First-principles data

Pd2Bi3 (P63/mmc) by DFT-r2SCAN => unit cell volume (Z = 2) 248.1 Å³
Ta3Au intermetallic (#65) by EAM (force field) (remark: doubtful: it relaxed to a cell whose proportions differ from the given one's by over 8%) => unit cell volume 145.9 Å³, number of formula units Z 2
Be2Si2Bi3Sb (#5) by HISS+SOC => unit cell volume 415.1 Å³, number of formula units Z 2
barium platinum hydride BaPtH6 (#166) by DFT-r2SCAN => unit cell volume (hexagonal axes, 24 atoms) 291.1 Å³